Calculated properties

As measured, FeP4 (monoclinic, P21/c) has a band gap of 0.32 eV (300 K, thermal gap, twice the resistivity activation energy, resistivity vs temperature). FeP4 (C2/c, no. 15) was studied in DFT-HSE06, where its computed band gap equals 1.9 eV.
Within HISS+SOC, CdGaSbS (R3m, no. 160) is found to have a computed band gap of 1.0 eV.
Within DFT-HSE06, C24H32N10O10Zn (P-1, no. 2) is found to have a computed band gap of 3.5 eV.
BaHo4Si5O17 (P21/m, no. 11) was studied in DFT-HSE06 (remark: 4f levels left out), where its computed band gap equals 6.6 eV.
SrLaAg2Ge2 (P-3m1) was studied in DFT-PBEsol, where its computed band gap equals 0.0 eV.
Within DFT-HSE06, K10Zn4Ge4Se3S14 (R3m, no. 160) is found to have a computed band gap of 3.0 eV.
The (110) surface of YSc4 (I4/mmm) (7.0 Å film) was studied in HISS, where its computed band gap equals 0.0 eV.
AgSeF6 (Fm-3m) was studied in DFT-r2SCAN, where its computed band gap equals 0.0 eV.
Within DFT-HSE06, YHf2N3 (P-3m1, no. 164) is found to have a computed band gap of 0.0 eV.
Within DFT-HSE06, NaB3O5 (Pna21, no. 33) is found to have a computed band gap of 8.0 eV.
BaLi4Sb2 (C2/m, no. 12) (using the BaIn4Sb2 cell parameters) was studied in N12, where its computed band gap equals 0.0 eV.
AgZnGaS3 (Cm, no. 8) was studied in DFT-HSE06, where its computed band gap equals 1.9 eV.
C9H7NO2 (P21, no. 4) was studied in DFT-HSE06, where its computed band gap equals 3.7 eV.
Within r2SCAN+U, RbLiFe2O4 (R3) is found to have a computed band gap of 3.7 eV.
InSiS3 (P-31m, no. 162) was studied in HSE12s, where its computed band gap equals 2.4 eV.
Within DFT-HSE06, the (100) surface of CaZnAl (Imm2) (6.8 Å film) is found to have a computed band gap of 0.0 eV.